When Br migration by the interstitial mechanism in ZnS (zinc-blende, charge +1) is calculated with CCSD(T) embedded in RPA+ (remark: this method missed its lab check), the migration barrier (in all three dimensions) is 0.85 eV.
We ran RPA+ on r²SCAN's orbitals on Ge migration by the interstitial mechanism in AlN (wurtzite, charge +4) (remark: In r2SCAN a form with the displaced host atom further from the guest, or the host further rearranged, lies up to 0.5 eV below the lowest compact form; this method missed its lab check) and found that its migration barrier (within the (0 0 1) plane) is 2.62 eV.
When Si migration by the interstitial mechanism in AlAs (zinc-blende, charge 0) is calculated with CCSD(T) embedded in RPA+ (remark: At the highest saddle the closed shell isn't the lowest electronic state; If the spin changes on the way, to 2 unpaired electrons, the barrier in r2SCAN could be as low as 0.52 eV), the migration barrier (in all three dimensions) is 0.65 eV.
We ran RPA+ on HSE06's orbitals on Clᵢ migration in α-quartz GeO₂ (singly positive) (remark: this method missed its lab check) and found that its migration barrier (along [0 0 1]) is 0.90 eV.
When Alᵢ migration in α-Al (path: the easiest) is calculated with r²SCAN on a learned potential's paths, the migration barrier is 0.17 eV.
When Snᵢ migration in wurtzite GaN in P6₃mc, no. 186 (doubly positive) is calculated with hybrid DFT (HSE06), the migration barrier (within the (0 0 1) plane) is 1.34 eV.
We ran hybrid DFT (HSE06) on Znᵢ migration in wurtzite BeO in P6₃mc, no. 186 (net charge 0) and found that its migration barrier (within the (0 0 1) plane) is 1.48 eV.
When Agᵢ migration in polar orthorhombic HfO₂ (singly positive) is calculated with RPA+ on r²SCAN's orbitals (remark: this method missed its lab check), the migration barrier (along [0 0 1]) is 1.29 eV.
When H migration by the interstitial mechanism in TiO2 in P42/mnm (rutile, charge +1) is calculated with DFT (r2SCAN) (remark: The test that the top is a first-order saddle didn't settle), the migration barrier (along [0 0 1]) is 0.69 eV and the upper bound on the migration barrier (in all three dimensions) is 1.04 eV.
When vacancy-mediated N diffusion on the O sublattice in θ-Al₂O₃ (singly positive) is calculated with RPA+ on HSE06's orbitals (remark: r2SCAN's value in the smaller cell, where this and the later corrections are taken, differs from the larger cell's by 0.28 eV; this method missed its lab check), the migration barrier (along [0 1 0]) is 2.97 eV.